Computed values

When C18H13N3O3 (space group P-1, No. 2) is calculated with r2SCAN+rVV10, the avg. Bader charge (C) is 0.11 e, the avg. Bader charge (H) is 0.12 e, the avg. Bader charge (O) is -0.74 e and the avg. Bader charge (N) is -0.44 e. When YZr2In (space group P4/mmm, No. 123) is calculated with r2SCAN meta-GGA, the avg. Bader charge (Y) is 1.16 e, the avg. Bader charge (Zr) is 0.25 e and the avg. Bader charge (In) is -1.66 e. When ScMnFeC2 (space group I-4m2) is calculated with r2SCAN meta-GGA, the avg. Bader charge (Sc) is 1.65 e, the avg. Bader charge (Mn) is 0.73 e, the avg. Bader charge (Fe) is 0.36 e and the avg. Bader charge (C) is -1.37 e. When AgMgPO4 (space group I-4, No. 82) is calculated with r2SCAN meta-GGA, the avg. Bader charge (Ag) is 0.70 e, the avg. Bader charge (Mg) is 1.77 e, the avg. Bader charge (P) is 3.88 e and the avg. Bader charge (O) is -1.59 e. When La2Ir3AuGe4 (space group P-4m2, No. 115) is calculated with r2SCAN meta-GGA, the avg. Bader charge (La) is 1.63 e, the avg. Bader charge (Ir) is -1.16 e, the avg. Bader charge (Au) is -0.66 e and the avg. Bader charge (Ge) is 0.22 e. When Ca2IrPt3Al4 (space group P-4m2, No. 115) is calculated with r2SCAN meta-GGA, the avg. Bader charge (Ca) is 1.45 e, the avg. Bader charge (Ir) is -2.10 e, the avg. Bader charge (Pt) is -2.81 e and the avg. Bader charge (Al) is 1.91 e. When CaGaSb (space group Pnma, No. 62) is calculated with r2SCAN+rVV10, the avg. Bader charge (Ca) is 1.39 e, the avg. Bader charge (Ga) is -0.25 e and the avg. Bader charge (Sb) is -1.14 e. We ran r2SCAN+rVV10 on C10H16MoN6 (space group P-1, No. 2) and found that its avg. Bader charge (Mo) is 1.31 e, its avg. Bader charge (C) is 0.60 e, its avg. Bader charge (N) is -1.26 e and its avg. Bader charge (H) is 0.01 e. We ran r2SCAN+rVV10 on LiAgCeCl6 (space group P-31c) and found that its avg. Bader charge (Li) is 0.91 e, its avg. Bader charge (Ag) is 0.71 e, its avg. Bader charge (Ce) is 2.20 e and its avg. Bader charge (Cl) is -0.64 e. When Y4SnN3 (space group P6_3/mmc, No. 194) is calculated with r2SCAN meta-GGA, the avg. Bader charge (Y) is 1.81 e, the avg. Bader charge (Sn) is -1.21 e and the avg. Bader charge (N) is -2.00 e. We ran r2SCAN meta-GGA on Ca2CuAu3 (space group Fmmm, No. 69) and found that its avg. Bader charge (Ca) is 1.45 e, its avg. Bader charge (Cu) is -0.17 e and its avg. Bader charge (Au) is -0.91 e. We ran r2SCAN+rVV10 on Rb8HBr3Cl4 (space group R-3m, No. 166) and found that its avg. Bader charge (Rb) is 0.84 e, its avg. Bader charge (H) is -0.79 e, its avg. Bader charge (Br) is -0.83 e and its avg. Bader charge (Cl) is -0.86 e. We ran r2SCAN+rVV10 on C12H10Br4 (space group P-1, No. 2) and found that its avg. Bader charge (C) is -0.01 e, its avg. Bader charge (H) is 0.06 e and its avg. Bader charge (Br) is -0.13 e. When YCu2GaSi (space group I4mm, No. 107) is calculated with r2SCAN meta-GGA, the avg. Bader charge (Y) is 1.71 e, the avg. Bader charge (Cu) is -0.39 e, the avg. Bader charge (Ga) is -0.40 e and the avg. Bader charge (Si) is -0.54 e. We ran r2SCAN meta-GGA on Ti4Pd5Cu (space group P4/mmm, No. 123) and found that its avg. Bader charge (Ti) is 1.40 e, its avg. Bader charge (Pd) is -1.12 e and its avg. Bader charge (Cu) is 0.02 e. We ran r2SCAN meta-GGA on LaTiO3Br (space group C2/m, No. 12) and found that its avg. Bader charge (La) is 2.14 e, its avg. Bader charge (Ti) is 2.34 e, its avg. Bader charge (O) is -1.25 e and its avg. Bader charge (Br) is -0.74 e. We ran r2SCAN+rVV10 on Cs8SI3Cl3 (space group R-3m, No. 166) and found that its avg. Bader charge (Cs) is 0.81 e, its avg. Bader charge (S) is -1.46 e, its avg. Bader charge (I) is -0.82 e and its avg. Bader charge (Cl) is -0.86 e. We ran r2SCAN+rVV10 on CaLuAuTe3 (space group P2_1/m, No. 11) and found that its avg. Bader charge (Ca) is 1.48 e, its avg. Bader charge (Lu) is 1.80 e, its avg. Bader charge (Au) is -0.39 e and its avg. Bader charge (Te) is -0.96 e. We ran r2SCAN meta-GGA on MgBeSn2P4 (space group I-4, No. 82) and found that its avg. Bader charge (Mg) is 1.61 e, its avg. Bader charge (Be) is 1.61 e, its avg. Bader charge (Sn) is 1.02 e and its avg. Bader charge (P) is -1.32 e. When Co6OF11 (space group Cm, No. 8) is calculated with r2SCAN+U, the avg. Bader charge (Co) is 1.59 e, the avg. Bader charge (O) is -1.05 e and the avg. Bader charge (F) is -0.77 e. We ran r2SCAN meta-GGA on HfPd9Bi2 (space group P4/mmm, No. 123) and found that its avg. Bader charge (Hf) is 1.86 e, its avg. Bader charge (Pd) is -0.34 e and its avg. Bader charge (Bi) is 0.61 e. When Ag3In2Ga5 (space group C2/c, No. 15) is calculated with r2SCAN meta-GGA, the avg. Bader charge (Ag) is -0.33 e, the avg. Bader charge (In) is 0.37 e and the avg. Bader charge (Ga) is 0.05 e. When CuMoF6 (space group P-1, No. 2) is calculated with r2SCAN+U, the avg. Bader charge (Cu) is 1.45 e, the avg. Bader charge (Mo) is 2.67 e and the avg. Bader charge (F) is -0.69 e. We ran r2SCAN meta-GGA on MgIr4Ga3 (space group R-3m, No. 166) and found that its avg. Bader charge (Mg) is 1.64 e, its avg. Bader charge (Ir) is -1.04 e and its avg. Bader charge (Ga) is 0.85 e. When Cs2KPmCl6 (space group P2_1/c, No. 14) is calculated with r2SCAN+rVV10, the avg. Bader charge (Cs) is 0.88 e, the avg. Bader charge (K) is 0.85 e, the avg. Bader charge (Pm) is 2.14 e and the avg. Bader charge (Cl) is -0.79 e. When KNa3Au2Sb2 (space group Pm, No. 6) is calculated with r2SCAN+rVV10, the avg. Bader charge (K) is 0.73 e, the avg. Bader charge (Na) is 0.82 e, the avg. Bader charge (Au) is -0.69 e and the avg. Bader charge (Sb) is -0.91 e. When Ti2NiZn (space group P4/mmm, No. 123) is calculated with r2SCAN meta-GGA, the avg. Bader charge (Ti) is 1.20 e, the avg. Bader charge (Ni) is -1.38 e and the avg. Bader charge (Zn) is -1.02 e. We ran r2SCAN meta-GGA on Pt6SnTe2 (space group I4mm, No. 107) and found that its avg. Bader charge (Pt) is -0.38 e, its avg. Bader charge (Sn) is 1.25 e and its avg. Bader charge (Te) is 0.51 e. We ran r2SCAN meta-GGA on ZrCuAu2 (space group Pmmn, No. 59) and found that its avg. Bader charge (Zr) is 1.83 e, its avg. Bader charge (Cu) is 0.01 e and its avg. Bader charge (Au) is -0.92 e. We ran r2SCAN meta-GGA on YCoGe (space group P4/nmm) and found that its avg. Bader charge (Y) is 1.59 e, its avg. Bader charge (Co) is -0.39 e and its avg. Bader charge (Ge) is -1.21 e. We ran r2SCAN+rVV10 on Sr2Pt (space group C2/m, No. 12) and found that its avg. Bader charge (Sr) is 0.98 e and its avg. Bader charge (Pt) is -1.95 e. When Ni8Pt2Ge (space group C2/m, No. 12) is calculated with r2SCAN meta-GGA, the avg. Bader charge (Ni) is 0.11 e, the avg. Bader charge (Pt) is -0.54 e and the avg. Bader charge (Ge) is 0.18 e.